Calculated properties

When HgAg5 (#65) is calculated with r²SCAN+rVV10, the volume of the unit cell is 210.7 Å³ and the number of formula units Z is 2.

When ThCo4Sb (F-43m) is calculated with r2SCAN meta-GGA, the volume of the unit cell is 383.5 Å³ and the number of formula units Z is 4.

We ran r2SCAN meta-GGA on Co3CaB (#221) (remark: doubtful: the cell's symmetry or starting geometry may have kept it from a lower structure) and found that its volume of the unit cell (5 atoms) is 65.11 Å³ and its volume per atom is 13.02 Å³.

We ran r2SCAN meta-GGA on Au5Mn (#38) (remark: not the ground state) and found that its volume of the unit cell (12 atoms) is 208.2 Å³.

We ran DFT (PBE) on sodium manganese(III) oxide (#2) and found that its volume of the unit cell is 45.02 Å³, its number of formula units Z is 1 and its volume per atom is 11.26 Å³.

We ran PET-MAD-S 1.6 (machine-learned potential) on HfMgN2 (#156) and found that its volume of the unit cell is 49.44 Å³ and its number of atoms in the cell is 4.

When NiRb3O3 (#38) is calculated with r2SCAN meta-GGA, the volume of the unit cell (Z = 2) is 291.1 Å³.

When Li2TaNbO6 (R3) is calculated with PET-OMAD-S (machine-learned potential), the volume of the unit cell (hexagonal axes, 30 atoms) is 315.0 Å³.

When AlHgSBr (#156) is calculated with rVV10, the volume of the unit cell (4 atoms) is 110.1 Å³ and the volume per atom is 27.52 Å³.

When Ni4YLa3 (#25) is calculated with r2SCAN meta-GGA, the volume of the unit cell is 176.2 Å³ and the number of formula units Z is 1.

We ran rev-vdW-DF2 on VOBr3 (Aem2) and found that its volume of the unit cell is 618.9 Å³ and its number of formula units Z is 4.

When Co2Ce2SiGeH2 (#99) is calculated with r2SCAN meta-GGA, the volume of the unit cell is 115.4 Å³ and the number of formula units Z is 1.

We ran r²SCAN+rVV10 on Y6Si2SbTe3 (#12) and found that its volume of the unit cell (Z = 2) is 671.5 Å³.

When indium(I) fluoride (#225) is calculated with r2SCAN meta-GGA, the volume of the unit cell (Z = 4) is 164.6 Å³.

When LuOAt (#11) is calculated with r²SCAN+D4, the volume of the unit cell (Z = 4) is 337.6 Å³ and the volume per atom is 28.13 Å³.

We ran r²SCAN+SOC on β-molybdenum digermanide (#139) and found that its volume of the unit cell (6 atoms) is 90.24 Å³ and its volume per atom is 15.04 Å³.